Simulation summary

[r2SCAN+D3(BJ)-ATM] Cu2AlInO4 (space group R-3m): volume of the unit cell (hexagonal axes) = 559.8 Å³, number of formula units Z = 6, volume per atom = 11.66 Å³
[MS2] rocksalt germanium monoselenide: volume of the unit cell = 172.9 Å³, number of formula units Z = 4
[r²SCAN] Mg3Zn7Te10 (space group P-4m2): volume of the unit cell = 601.6 Å³, number of formula units Z = 1
[MS0] Ru2HfGe2 (space group I4/mmm): volume of the unit cell (10 atoms) = 161.4 Å³, volume per atom = 16.14 Å³
[r²SCAN] Ag2BiSbS4 (space group R-3m): volume of the unit cell (hexagonal axes, Z = 3) = 522.0 Å³, volume per atom = 21.75 Å³
[r²SCAN] Pb2YSbO6 (space group C2/c): volume of the unit cell (Z = 4) = 578.4 Å³
[r²SCAN] Hf3Ir2Zn (space group Cmmm): volume of the unit cell = 209.8 Å³, number of atoms in the cell = 12
[r2SCAN+rVV10] CdZn3Se4 (space group Amm2): volume of the unit cell = 381.8 Å³, number of formula units Z = 2
[r²SCAN] Ti16Cu11P16Te8 (space group P-3m1): volume of the unit cell = 877.7 Å³, number of atoms in the cell = 51
[r²SCAN] hcp rhenium: volume of the unit cell (2 atoms) = 29.41 Å³
[r²SCAN] TiOSe (space group P213): volume of the unit cell (12 atoms) = 171.2 Å³, volume per atom = 14.27 Å³
[r2SCAN+rVV10] SnSeS4 (space group P2/m): volume of the unit cell = 133.2 Å³, number of atoms in the cell = 6
[PBEsol] HfOTe (space group P3m1): volume of the unit cell = 58.22 Å³, number of formula units Z = 1
[r²SCAN] Cu2Al3 (space group P-3m1): volume of the unit cell = 72.58 Å³, number of formula units Z = 1, volume per atom = 14.52 Å³
[PBEsol] InGaAlN3 (space group Cmc21): volume of the unit cell = 295.1 Å³, number of atoms in the cell = 24
[r²SCAN] alpha-cristobalite GeO2 (space group P41212): volume of the unit cell (Z = 4) = 176.2 Å³
[PBEsol] W3MoCu2Ru10 (space group P4/mmm): volume of the unit cell = 219.1 Å³, number of atoms in the cell = 16
[PBEsol] Pd3Al (space group Fm-3m): volume of the unit cell (16 atoms) = 230.7 Å³
[r²SCAN] Cu2Zn8S9 (space group P3m1): volume of the unit cell (Z = 1) = 361.0 Å³
[MACE-MPA-0+D3(BJ) (machine-learned potential)] Li4H16Sb3PC4O12 (space group P1): volume of the unit cell (Z = 1) = 468.6 Å³
[PBEsol] CdHgSeTe (space group R3m): volume of the unit cell (hexagonal axes) = 757.0 Å³, number of formula units Z = 6
[PBEsol] Be2Zn3S3Se2 (space group R3m): volume of the unit cell (hexagonal axes, 30 atoms) = 549.6 Å³, volume per atom = 18.32 Å³
[r²SCAN] Zr3RhIr2Al3 (space group P-62m): volume of the unit cell (9 atoms) = 155.2 Å³, volume per atom = 17.25 Å³
[PBE] Pb2ZnS2Se (space group P3m1): volume of the unit cell = 152.7 Å³, number of formula units Z = 1